Computed values

Task: estimate the r2SCAN meta-GGA result for Sc2Zr2Co2In5 (space group P2/m).
Answer: Drude plasma energy ħΩ_p 3.35 eV, rms electron group velocity at E$_{F}$ 4.03 ×10⁵ m/s, resistivity–mean free path product (ρλ) 19.4 ×10⁻¹⁶ Ω m², smallest intraband plasma frequency 2.47 eV, maximum Drude plasma frequency 4.43 eV and resistivity × MFP along the best axis 12.0 ×10⁻¹⁶ Ω m²

Task: estimate the r2SCAN meta-GGA result for CaGaPdY (space group F-43m).
Answer: Drude plasma energy ħΩ_p 5.67 eV, rms electron group velocity at E$_{F}$ 7.00 ×10⁵ m/s and resistivity–mean free path product (ρλ) 11.1 ×10⁻¹⁶ Ω m²

Q: What does r2SCAN meta-GGA give for AlAu$_{6}$Cu (space group Cmmm)?
A: The Drude plasma energy ħΩ_p is 7.03 eV, the rms electron group velocity at E$_{F}$ is 10.9 ×10⁵ m/s, the resistivity–mean free path product (ρλ) is 11.2 ×10⁻¹⁶ Ω m², the smallest intraband plasma frequency is 6.12 eV, the maximum Drude plasma frequency is 8.21 eV and the resistivity × MFP along the best axis is 8.56 ×10⁻¹⁶ Ω m².

Task: estimate the r2SCAN meta-GGA result for GaIn$_{5}$Sc$_{6}$ (space group Cmmm).
Answer: Drude plasma energy ħΩ_p 3.75 eV, rms electron group velocity at E$_{F}$ 4.57 ×10⁵ m/s, resistivity–mean free path product (ρλ) 17.9 ×10⁻¹⁶ Ω m², smallest intraband plasma frequency 3.67 eV, maximum Drude plasma frequency 3.87 eV and resistivity × MFP along the best axis 16.7 ×10⁻¹⁶ Ω m²

Q: What does r2SCAN meta-GGA give for CaAuAl (space group P4/nmm)?
A: The Drude plasma energy ħΩ_p is 5.32 eV, the rms electron group velocity at E$_{F}$ is 7.15 ×10⁵ m/s, the resistivity–mean free path product (ρλ) is 13.1 ×10⁻¹⁶ Ω m², the smallest intraband plasma frequency is 2.62 eV, the maximum Drude plasma frequency is 6.25 eV and the resistivity × MFP along the best axis is 9.78 ×10⁻¹⁶ Ω m².

Task: estimate the r2SCAN meta-GGA result for AgInSn$_{2}$Sr (space group I-4m2).
Answer: Drude plasma energy ħΩ_p 2.97 eV, rms electron group velocity at E$_{F}$ 5.96 ×10⁵ m/s, resistivity–mean free path product (ρλ) 36.6 ×10⁻¹⁶ Ω m², smallest intraband plasma frequency 2.74 eV, maximum Drude plasma frequency 3.08 eV and resistivity × MFP along the best axis 35.5 ×10⁻¹⁶ Ω m²

Task: estimate the r2SCAN meta-GGA result for Ag$_{3}$In$_{2}$Zn (space group C2/c).
Answer: Drude plasma energy ħΩ_p 5.88 eV, rms electron group velocity at E$_{F}$ 9.82 ×10⁵ m/s, resistivity–mean free path product (ρλ) 14.9 ×10⁻¹⁶ Ω m², smallest intraband plasma frequency 5.46 eV, maximum Drude plasma frequency 6.17 eV and resistivity × MFP along the best axis 13.9 ×10⁻¹⁶ Ω m²

Q: What does r2SCAN meta-GGA give for AcAuGa6 (space group P4/mmm)?
A: The Drude plasma energy ħΩ_p is 4.62 eV, the rms electron group velocity at E$_{F}$ is 8.85 ×10⁵ m/s, the resistivity–mean free path product (ρλ) is 21.7 ×10⁻¹⁶ Ω m², the smallest intraband plasma frequency is 3.34 eV, the maximum Drude plasma frequency is 5.14 eV and the resistivity × MFP along the best axis is 18.0 ×10⁻¹⁶ Ω m².

Task: estimate the r2SCAN meta-GGA result for Al$_{8}$C$_{3}$N$_{4}$ (space group R-3m).
Answer: Drude plasma energy ħΩ_p 1.99 eV, rms electron group velocity at E$_{F}$ 4.25 ×10⁵ m/s, resistivity–mean free path product (ρλ) 59.1 ×10⁻¹⁶ Ω m², smallest intraband plasma frequency 0.05 eV, maximum Drude plasma frequency 2.43 eV and resistivity × MFP along the best axis 39.4 ×10⁻¹⁶ Ω m²

Q: What does r2SCAN meta-GGA give for GeSiY$_{2}$ (space group Pmc2$_{1}$)?
A: The Drude plasma energy ħΩ_p is 3.64 eV, the rms electron group velocity at E$_{F}$ is 5.13 ×10⁵ m/s, the resistivity–mean free path product (ρλ) is 19.5 ×10⁻¹⁶ Ω m², the smallest intraband plasma frequency is 2.29 eV, the maximum Drude plasma frequency is 5.27 eV and the resistivity × MFP along the best axis is 9.50 ×10⁻¹⁶ Ω m².

Q: What does r2SCAN+rVV10 give for AsBaCu (space group P6$_{3}$/mmc)?
A: The Drude plasma energy ħΩ_p is 0.93 eV, the rms electron group velocity at E$_{F}$ is 3.49 ×10⁵ m/s, the resistivity–mean free path product (ρλ) is 211 ×10⁻¹⁶ Ω m², the smallest intraband plasma frequency is 0.61 eV, the maximum Drude plasma frequency is 1.05 eV and the resistivity × MFP along the best axis is 176 ×10⁻¹⁶ Ω m².

Q: What does r2SCAN meta-GGA give for CaAg2Zn2 (space group I4/mmm)?
A: The Drude plasma energy ħΩ_p is 5.70 eV, the rms electron group velocity at E$_{F}$ is 7.56 ×10⁵ m/s, the resistivity–mean free path product (ρλ) is 12.3 ×10⁻¹⁶ Ω m², the smallest intraband plasma frequency is 5.50 eV, the maximum Drude plasma frequency is 5.79 eV and the resistivity × MFP along the best axis is 11.7 ×10⁻¹⁶ Ω m².

Q: What does r2SCAN meta-GGA give for Ni$_{6}$Sc$_{12}$Si (space group Im-3)?
A: The Drude plasma energy ħΩ_p is 1.60 eV, the rms electron group velocity at E$_{F}$ is 1.20 ×10⁵ m/s, the resistivity–mean free path product (ρλ) is 28.1 ×10⁻¹⁶ Ω m² and the transport spin polarisation is 8 %.

Task: estimate the r2SCAN+rVV10 result for BiSn4Te2Se (space group P2/m).
Answer: Drude plasma energy ħΩ_p 4.40 eV, rms electron group velocity at E$_{F}$ 7.30 ×10⁵ m/s, resistivity–mean free path product (ρλ) 20.4 ×10⁻¹⁶ Ω m², smallest intraband plasma frequency 4.37 eV, maximum Drude plasma frequency 4.44 eV and resistivity × MFP along the best axis 19.4 ×10⁻¹⁶ Ω m²

Q: What does r2SCAN meta-GGA give for Pa4PuO10 (space group R-3m)?
A: The Drude plasma energy ħΩ_p is 1.34 eV, the rms electron group velocity at E$_{F}$ is 1.53 ×10⁵ m/s, the resistivity–mean free path product (ρλ) is 46.0 ×10⁻¹⁶ Ω m², the smallest intraband plasma frequency is 0.56 eV, the maximum Drude plasma frequency is 1.60 eV and the resistivity × MFP along the best axis is 33.7 ×10⁻¹⁶ Ω m².

Q: What does r2SCAN meta-GGA give for Hf$_{2}$Ni$_{9}$Zn (space group P4/mmm)?
A: The Drude plasma energy ħΩ_p is 2.61 eV, the rms electron group velocity at E$_{F}$ is 2.78 ×10⁵ m/s, the resistivity–mean free path product (ρλ) is 24.5 ×10⁻¹⁶ Ω m², the smallest intraband plasma frequency is 2.23 eV, the maximum Drude plasma frequency is 2.78 eV and the resistivity × MFP along the best axis is 20.9 ×10⁻¹⁶ Ω m².

Task: estimate the r2SCAN meta-GGA result for Rh2MoIn (space group P4/mmm).
Answer: Drude plasma energy ħΩ_p 5.63 eV, rms electron group velocity at E$_{F}$ 6.03 ×10⁵ m/s, resistivity–mean free path product (ρλ) 9.96 ×10⁻¹⁶ Ω m², smallest intraband plasma frequency 5.62 eV, maximum Drude plasma frequency 5.64 eV and resistivity × MFP along the best axis 9.44 ×10⁻¹⁶ Ω m²

Q: What does r2SCAN+rVV10 give for Ca$_{6}$PdRh (space group C2/m)?
A: The Drude plasma energy ħΩ_p is 2.68 eV, the rms electron group velocity at E$_{F}$ is 4.07 ×10⁵ m/s, the resistivity–mean free path product (ρλ) is 30.2 ×10⁻¹⁶ Ω m², the smallest intraband plasma frequency is 2.34 eV, the maximum Drude plasma frequency is 3.04 eV and the resistivity × MFP along the best axis is 23.8 ×10⁻¹⁶ Ω m².

Q: What does r2SCAN meta-GGA give for Hf$_{2}$PZr (space group Cmcm)?
A: The Drude plasma energy ħΩ_p is 3.24 eV, the rms electron group velocity at E$_{F}$ is 3.56 ×10⁵ m/s, the resistivity–mean free path product (ρλ) is 18.4 ×10⁻¹⁶ Ω m², the smallest intraband plasma frequency is 2.27 eV, the maximum Drude plasma frequency is 4.36 eV and the resistivity × MFP along the best axis is 10.8 ×10⁻¹⁶ Ω m².

Q: What does r2SCAN meta-GGA give for MoCoZn (space group I4mm)?
A: The Drude plasma energy ħΩ_p is 4.82 eV, the rms electron group velocity at E$_{F}$ is 5.55 ×10⁵ m/s, the resistivity–mean free path product (ρλ) is 12.3 ×10⁻¹⁶ Ω m², the smallest intraband plasma frequency is 2.52 eV, the maximum Drude plasma frequency is 5.62 eV and the resistivity × MFP along the best axis is 8.97 ×10⁻¹⁶ Ω m².

Q: What does r2SCAN meta-GGA give for IrTiZn (space group Cmcm)?
A: The Drude plasma energy ħΩ_p is 4.83 eV, the rms electron group velocity at E$_{F}$ is 6.06 ×10⁵ m/s, the resistivity–mean free path product (ρλ) is 13.6 ×10⁻¹⁶ Ω m², the smallest intraband plasma frequency is 3.12 eV, the maximum Drude plasma frequency is 6.09 eV and the resistivity × MFP along the best axis is 9.54 ×10⁻¹⁶ Ω m².

Q: What does r2SCAN meta-GGA give for AuBe$_{12}$ (space group I4/mmm)?
A: The Drude plasma energy ħΩ_p is 4.65 eV, the rms electron group velocity at E$_{F}$ is 5.67 ×10⁵ m/s, the resistivity–mean free path product (ρλ) is 14.0 ×10⁻¹⁶ Ω m², the smallest intraband plasma frequency is 4.37 eV, the maximum Drude plasma frequency is 5.16 eV and the resistivity × MFP along the best axis is 11.9 ×10⁻¹⁶ Ω m².

Q: What does r2SCAN meta-GGA give for BiLa$_{2}$Pd$_{4}$Sn$_{3}$ (space group P-4m2)?
A: The Drude plasma energy ħΩ_p is 4.30 eV, the rms electron group velocity at E$_{F}$ is 5.46 ×10⁵ m/s, the resistivity–mean free path product (ρλ) is 15.2 ×10⁻¹⁶ Ω m², the smallest intraband plasma frequency is 2.89 eV, the maximum Drude plasma frequency is 4.85 eV and the resistivity × MFP along the best axis is 12.3 ×10⁻¹⁶ Ω m².

Q: What does r2SCAN meta-GGA give for Cu$_{9}$In$_{2}$Zr (space group R-3m)?
A: The Drude plasma energy ħΩ_p is 4.04 eV, the rms electron group velocity at E$_{F}$ is 4.16 ×10⁵ m/s, the resistivity–mean free path product (ρλ) is 14.0 ×10⁻¹⁶ Ω m², the smallest intraband plasma frequency is 3.67 eV, the maximum Drude plasma frequency is 4.21 eV and the resistivity × MFP along the best axis is 13.1 ×10⁻¹⁶ Ω m².

Task: estimate the r2SCAN meta-GGA result for BiIn$_{2}$Pd$_{6}$ (space group P-62m).
Answer: Drude plasma energy ħΩ_p 4.92 eV, rms electron group velocity at E$_{F}$ 6.71 ×10⁵ m/s, resistivity–mean free path product (ρλ) 14.7 ×10⁻¹⁶ Ω m², smallest intraband plasma frequency 4.88 eV, maximum Drude plasma frequency 5.00 eV and resistivity × MFP along the best axis 13.1 ×10⁻¹⁶ Ω m²

Task: estimate the r2SCAN meta-GGA result for Cu$_{3}$HfPt$_{4}$ (space group I4/mmm).
Answer: Drude plasma energy ħΩ_p 3.97 eV, rms electron group velocity at E$_{F}$ 4.64 ×10⁵ m/s, resistivity–mean free path product (ρλ) 15.5 ×10⁻¹⁶ Ω m², smallest intraband plasma frequency 3.44 eV, maximum Drude plasma frequency 4.22 eV and resistivity × MFP along the best axis 13.5 ×10⁻¹⁶ Ω m²

Task: estimate the r2SCAN meta-GGA result for Ni2RhIr (space group I-4m2).
Answer: Drude plasma energy ħΩ_p 3.92 eV, rms electron group velocity at E$_{F}$ 2.52 ×10⁵ m/s, resistivity–mean free path product (ρλ) 9.07 ×10⁻¹⁶ Ω m², smallest intraband plasma frequency 3.14 eV, maximum Drude plasma frequency 4.25 eV and resistivity × MFP along the best axis 7.97 ×10⁻¹⁶ Ω m²

Task: estimate the r2SCAN meta-GGA result for Cs2Hg5 (space group C2/m).
Answer: Drude plasma energy ħΩ_p 2.68 eV, rms electron group velocity at E$_{F}$ 4.94 ×10⁵ m/s, resistivity–mean free path product (ρλ) 36.3 ×10⁻¹⁶ Ω m², smallest intraband plasma frequency 2.25 eV, maximum Drude plasma frequency 3.32 eV and resistivity × MFP along the best axis 25.1 ×10⁻¹⁶ Ω m²

Task: estimate the r2SCAN meta-GGA result for PtInGa3 (space group P21/m).
Answer: Drude plasma energy ħΩ_p 5.64 eV, rms electron group velocity at E$_{F}$ 8.98 ×10⁵ m/s, resistivity–mean free path product (ρλ) 14.7 ×10⁻¹⁶ Ω m², smallest intraband plasma frequency 3.95 eV, maximum Drude plasma frequency 6.74 eV and resistivity × MFP along the best axis 10.5 ×10⁻¹⁶ Ω m²

Task: estimate the r2SCAN meta-GGA result for Au$_{8}$GaZn$_{5}$ (space group I-4).
Answer: Drude plasma energy ħΩ_p 6.07 eV, rms electron group velocity at E$_{F}$ 9.20 ×10⁵ m/s, resistivity–mean free path product (ρλ) 12.9 ×10⁻¹⁶ Ω m², smallest intraband plasma frequency 5.99 eV, maximum Drude plasma frequency 6.12 eV and resistivity × MFP along the best axis 12.9 ×10⁻¹⁶ Ω m²

Q: What does r2SCAN meta-GGA give for Cr$_{2}$V (space group Cmcm)?
A: The Drude plasma energy ħΩ_p is 4.60 eV, the rms electron group velocity at E$_{F}$ is 3.94 ×10⁵ m/s, the resistivity–mean free path product (ρλ) is 10.3 ×10⁻¹⁶ Ω m², the smallest intraband plasma frequency is 3.28 eV, the maximum Drude plasma frequency is 5.40 eV and the resistivity × MFP along the best axis is 7.10 ×10⁻¹⁶ Ω m².

Task: estimate the r2SCAN meta-GGA result for Ba$_{2}$F$_{2}$NiTe$_{2}$ (space group P-4m2).
Answer: Drude plasma energy ħΩ_p 2.23 eV, rms electron group velocity at E$_{F}$ 3.37 ×10⁵ m/s, resistivity–mean free path product (ρλ) 36.0 ×10⁻¹⁶ Ω m², smallest intraband plasma frequency 0.17 eV, maximum Drude plasma frequency 2.73 eV and resistivity × MFP along the best axis 24.0 ×10⁻¹⁶ Ω m²